At the PBE level, cubic Ba6Cu8Mg14Ni [Fm-3m, No. 225] shows a total magnetization per formula unit of 0.00 μB.

At the r2SCAN level, orthorhombic CeN8ThZr4 [Amm2, No. 38] shows a total magnetization per formula unit of 0.00 μB.

According to HISS, cubic Co2MnTa [Fm-3m, No. 225] has a total magnetization per formula unit of 6.02 μB.

At the r2SCAN level, orthorhombic Pd2Si3Y3 [Cmcm, No. 63] shows a total magnetization per formula unit of 0.00 μB.

According to r2SCAN, tetragonal CuIn2Sc [I4/mmm, No. 139] has a total magnetization per formula unit of 0.00 μB.

At the r2SCAN level, orthorhombic BaF4OTi [Pbcm, No. 57] shows a total magnetization per formula unit of 0.00 μB.

According to r2SCAN, BaYCuO3 [P21/m] has a total magnetization per formula unit of 0.00 μB.

At the revPBE level, TaRuO4 [P21/c] (remark: another spin order may be lower) shows a total magnetization per formula unit of 0.97 μB.

At the r2SCAN+rVV10 level, CsCuBr4 [I4/mcm] shows a total magnetization per formula unit of 0.00 μB.

At the r2SCAN level, tetragonal AlNaO4Zn2 [I-42m, No. 121] shows a total magnetization per formula unit of 0.00 μB.

According to r2SCAN+rVV10, monoclinic Cs2NiTaTe4 [C2/c, No. 15] (remark: the magnetic order is undecided) has a total magnetization per formula unit of 1.00 μB.

According to r2SCAN, cubic CoMnPtTi [F-43m, No. 216] has a total magnetization per formula unit of 5.94 μB.